Computed values

Within r2SCAN+U, MnCrO4 (Cmcm) is found to have a stiffness coefficient c44 of 41.3 GPa, a stiffness coefficient c55 of 44.5 GPa and a stiffness coefficient c66 of 34.8 GPa.